DFT results

[r²SCAN with the gap of HSE06, with independent particles] BaFe2OS2 in Pmmn: optical constant k of the film at 193 nm = 0.73, n (film, λ = 193 nm) = 2.14